Computed values

ZnCd3O4 in Pmmm by MACE-MPA-0 (machine-learned potential) → cell volume (8 atoms) 102.1 Å³, volume per atom 12.76 Å³
wurtzite BeO by r²SCAN+rVV10 → cell volume 27.28 Å³, number of atoms in the cell 4
ZrTiV3Pt in R3m, rhombohedral by r2SCAN → cell volume (hexagonal axes) 284.4 Å³, number of atoms in the cell 18
NpTe2 in P4/nmm, tetragonal by r²SCAN+rVV10 → cell volume (Z = 2) 179.8 Å³
Mg2BiSbO6 in R-3 by PBEsol → cell volume (hexagonal axes, 30 atoms) 380.1 Å³, volume per atom 12.67 Å³
LiCdCl3 in Pm-3m by r2SCAN → cell volume (5 atoms) 136.8 Å³, volume per atom 27.36 Å³
RbTi3TaSi6As2 in Amm2, orthorhombic by r2SCAN → cell volume (26 atoms) 449.5 Å³, volume per atom 17.29 Å³
AlNbO4 in Cmmm, orthorhombic by LDA → cell volume (12 atoms) 121.2 Å³, volume per atom 10.10 Å³